Computed values

r²SCAN predicts that O6VW2 (P4_2/mnm, #136) has a volume of the unit cell (18 atoms) of 193.9 Å³.
GGA-PBEsol predicts that La2CoRh3Pt6 (C2/m) (remark: not the ground state) has a unit-cell volume of 418.4 Å³ and a number of atoms in the cell of 24.
HSE gives GaInN5Sc3 (Imm2, #44) a unit-cell volume of 223.6 Å³, a number of atoms in the cell of 20 and a volume per atom of 11.18 Å³.
r2SCAN0 predicts that MnO (manganous oxide) (Cmc2_1, #36) has a unit cell volume (Z = 4) of 105.1 Å³ and a volume per atom of 13.14 Å³.